Calculated properties

Calculations on Ca₂RuO₃(OH)₃ in R3 with r²SCAN+rVV10 yield a modulus of rigidity of 35 GPa and a modulus of elasticity of 90 GPa.
With PET-OMat-S (machine-learned potential), we obtain for FeSi-type RuGe (+2% [111] uniaxial strain, lateral dimensions fixed) a minimum optical phonon frequency ω_min at the Γ point (imaginary modes negative) of 101.4 cm^-1.
With r²SCAN+rVV10, we obtain for CaLaNiSi in R3m a bandwidth of hyperbolic dispersion of 0.00 eV and a mean imaginary part of the interband dielectric function from 800 to 2500 nm of 37.
With r²SCAN+rVV10, we obtain for C13H8BrClFNO in P-1 a stiffness coefficient c24 of 1.8 GPa, a stiffness coefficient c25 of 0.8 GPa, a stiffness coefficient c26 of -3.3 GPa, a stiffness coefficient c34 of -3.7 GPa, a stiffness coefficient c35 of 5.6 GPa and a stiffness coefficient c36 of -1.1 GPa.
Calculations on p-type carriers in Ca₃N₂ in C2/m with HSE06+SOC yield a thermopower at 900 K for a doping level of 1e+18 cm⁻³ of 753 uV/K, a thermopower at 900 K for a doping level of 1e+19 cm⁻³ of 555 uV/K, a thermopower at 900 K for a doping level of 1e+20 cm⁻³ of 358 uV/K and a thermopower at 900 K for a doping level of 1e+21 cm⁻³ of 173 uV/K.
Calculations on Rb₃TbHo₂Se₆ in C2/m with r²SCAN+rVV10 shifted to the HSE06 gap yield a refractive index at 589 nm normal to the ab plane of 2.31, a refractive index along the b axis at 589 nm of 2.45 and a refractive index n along [100] at λ = 589 nm of 2.45.
Calculations on C₂₄H₂₂Na₂O₁₂P₄ (010) in P-1 (top layer O, then H, H, C (out of CO) and O, from the bulk band edges) with r²SCAN+rVV10 yield a surface electron affinity of 3.61 eV.
Calculations on PuP₂O₆F₂ in C2/m with r²SCAN+rVV10 yield a calculated E_g^dir of 1.33 eV.
With r²SCAN+rVV10 with HSE06 band edges, we obtain for Pd₃S(110)/TiNb₃O₆(10-11) (remark: this method failed a lab check: a barrier's change between two metals on one substrate) an electron injection barrier of 0.95 eV and a hole injection barrier of 0.40 eV.
Calculations on GeSb2S2Te2 in R3m with r²SCAN+rVV10 yield a minimum optical phonon frequency ω_min at the Γ point (imaginary modes negative) of 26.29 cm^-1.
Calculations on SrRhPtSn₂ in P4/nmm with DFT (r2SCAN) yield a modulus of rigidity of 36.5 GPa, a modulus of elasticity of 97.5 GPa, a Poisson's coefficient ν of 0.34, a mass density of 9.16 g/cc, a bulk modulus B of 99.4 GPa and a universal anisotropic index of 0.11.
Calculations on SrEuZrTiO₆ in F-43m with DFT (r2SCAN) yield a reflectance (λ = 450 nm) of 18 %, a reflectance (λ = 550 nm) of 15 %, a reflectance (λ = 633 nm) of 14 % and a reflectance (λ = 650 nm) of 13 %.
With DFT (r2SCAN), we obtain for La₃ZnAl₂ in P-3m1 a stiffness coefficient c11 of 93.4 GPa, a stiffness coefficient c12 of 29.9 GPa, a stiffness coefficient c13 of 21.8 GPa, a stiffness coefficient c33 of 105 GPa, a stiffness coefficient c44 of 24.7 GPa and a stiffness coefficient c14 of -12.7 GPa.
With DFT (r2SCAN), we obtain for HfZr₂Ga₉ in P4/mmm a real part of the dielectric function at 633 nm of -7.7 and a dielectric loss factor ε″ at 633 nm wavelength of 16.
With DFT (r2SCAN), we obtain for Ca₂SnS₃ in P-3m1 an effective longitudinal optical phonon frequency of 27 meV.
With HSE06 with r²SCAN's spin-orbit shift, we obtain for CdCl2 on MgAl2Se4 a calculated energy gap of MgAl₂Se₄ of 2.10 eV and a calculated energy gap of CdCl₂ of 5.39 eV.
Calculations on ScSi on top of Si(111), with segregated Sb with DFT (r2SCAN) yield an areal energy density of the interface of 1.01 J/m^2.
Calculations on MoRu₇ (10-11) in P-6m2 (top layer 2 Ru, then 2 Ru and MoRu and, on the other side, top layer 2 Ru, then MoRu) with DFT (r2SCAN) yield a mean surface excess energy per unit area of 3.28 J/m^2 and a half the trace of the mean surface stress tensor (tensile positive) of 3.7 N/m.
With hybrid DFT (HSE06), we obtain for substitutional Si on the Hf site adjacent to substitutional Al on the Hf site in HfZrO₄ in Pc (ordered alloy phase) (remark: some electrons of Al_Hf–Si_Hf(-3) may be the host's own; some electrons of Si_Hf(-2) may be the host's own) an association energy for (Al_{Hf}–Si_{Hf})⁻³ formed from Al_{Hf}⁻¹ + Si_{Hf}⁻² (isolated defects minus complex) of 0.53 eV.
Calculations on CdAlCl₄ in P-1 with r²SCAN+rVV10 yield a formation energy from the elements of -1.58 eV/atom.
With DFT (r2SCAN), we obtain for SrCF in C2/m a Pugh's ratio B/G of 3.13, a longitudinal speed of sound of 4.69 km/s, a transverse sound velocity of 2.22 km/s, an average acoustic velocity of 2.50 km/s, a Debye temperature of 285 K and a minimum phonon thermal conductivity of 0.75 W/m·K.
With DFT (r2SCAN), we obtain for Sc₆Ga₂CO in Fm-3m a ⟨q_Bader⟩(Sc) of 1.45 e, a ⟨q_Bader⟩(Ga) of -2.35 e, a ⟨q_Bader⟩(C) of -2.42 e and a ⟨q_Bader⟩(O) of -1.59 e.
With DFT (r2SCAN), we obtain for Hf₄ZnN₂ (001) in Cmcm a γ_surf of 2.29 J/m^2.
Calculations on TbNi4Si in Cmmm with DFT (r2SCAN) yield an imaginary dielectric function ε_2 (interband only) at 3 eV of 9.2 and an imaginary dielectric function ε_2 (interband only) at 5 eV of 6.1.
With DFT (r2SCAN), we obtain for K₂NaGa₃F₁₂ in R-3m a conduction-band effective mass of 0.57 m_e.
Calculations on substitutional In on the Hg site in Cu₂HgGeS₂Se₂ in Fmm2 (site fraction 1/4) with optPBE-vdW (remark: doubtful: it includes the strain energy of another functional's geometry) yield a substitution energy of -0.47 eV.
With DFT (r2SCAN), we obtain for SrP2O6 in P21/c a phosphorus 3p occupation number per atom of 1.1, a P 3p-band center vs. VBM (occupied states) of -5.21 eV, an oxygen 2p occupation number per atom of 5.0 and an O 2p-band center vs. VBM (occupied states) of -2.52 eV.
With DFT (r2SCAN), we obtain for Sc4Pd2AgZn in R-3m a bandwidth of hyperbolic dispersion of 0.00 eV and a mean imaginary part of the interband dielectric function from 800 to 2500 nm of 15.
Calculations on C₆H₆AgBF₄N₄ in Pc with DFT (r2SCAN) yield an E_g (r2SCAN, no SOC) of 3.66 eV.
With DFT (r2SCAN), we obtain for LiGdW₂O₈ in P2/c a hole eff. mass (b direction) of 2.5 m_e, a m_h* at 21° from [10−1] of 3.0 m_e and a m_h* at 22° from [101] of 12 m_e.
Calculations on La2IrPd3Ge4 in P-4m2 with DFT (r2SCAN) yield a nearest-neighbour Ir–Ge distance of 2.52 Å, a nearest-neighbour Pd–Ge distance of 2.52 Å and a nearest-neighbour La–Pd distance of 3.29 Å.
With DFT (PBEsol), we obtain for substitutional O on the S site in AgSbS in Pnma (site fraction 1/8) a substitution energy of -0.42 eV.